Simulation summary

formula	space group	system	functional	remark	result
Sr3Au4	R-3	-	r²SCAN	-	calculated band gap 0.00 eV
Tl2Bi2SnO6	P-3	-	r2SCAN+rVV10	-	distance to the next valence band 0.55 eV
Sc3Ni6Ge2	Im-3m	-	r²SCAN	-	electrons outside the atoms per formula unit 0.20
4H-SiC covered by a-Ba0.7Nb0.3O1.45	-	-	r2SCAN with hybrid band edges	a learned potential made the glass; this method failed a lab check: barrier for electrons	electron barrier -0.025 eV
Cu2CdSiSe4	Pmn21	Si on Cu's site	HSE06	-	transition level above valence band (+3/+1) 0.26 eV; transition level below conduction band (+3/+1) 1.31 eV; transition level above valence band (+1/0) 1.55 eV; transition level below conduction band (+1/0) 0.02 eV
LaCmZr2O7	Imma	-	r2SCAN shifted to the HSE06 gap	-	onset of direct absorption at 1 per μm 5.10 eV; calculated onset above band gap 0.44 eV; onset of direct absorption at 10 per μm 6.03 eV; direct absorption at 589 nm 0.00 per μm; efficiency of an ideal solar cell 0.5 μm thick by direct absorption 0.0 %
YNbNi2Sn2	Pmn21	-	r²SCAN	-	calculated band gap 0.52 eV
La6Mg5Sb	Cmmm	-	r²SCAN	-	absorption of a small sphere in water (400 to 700 nm) 21 μm²/μm³; absorption of a small sphere in water (700 to 1350 nm) 4.5 μm²/μm³